Simulation summary

formula	space group	functional	remark	result
EuLu$_2$O$_4$	Pnma	DFT-r2SCAN	-	net moment 0.00 μB per formula unit
TlF	R-3c	optB86b-vdW	-	total magnetic moment 0.00 μB per formula unit
SnVO2	Pnnm	r2SCAN+U+rVV10	the magnetic order is undecided	magnetic moment 2.0 μB/formula unit
CdCl2-type NiI$_2$	R$\bar{3}$m	MS2	in its own antiferromagnetic order	total magnetic moment 0.00 μB per formula unit
CdTeSe	P2$_1$3	DFT-r2SCAN	-	total magnetic moment 0.00 μB/formula unit
IrCo2Ni	R-3m	DFT-PBE	not the ground state	total magnetic moment 4.55 μB per formula unit
CuSiPS	P3m1	r2SCAN+rVV10	-	total magnetic moment per formula unit 0.00 μB
AlV4S8	F-43m	DFT-r2SCAN	-	magnetic moment 5.00 μB per formula unit